1. IrNi7 in Fm-3m: r2SCAN largest site-resolved magnetic moment 0.94 μB, magnetization 0.794 T, unsigned degree of spin polarisation at E_F 72 %, ferromagnetic stabilization energy relative to the lowest competing magnetic order 47 meV per magnetic atom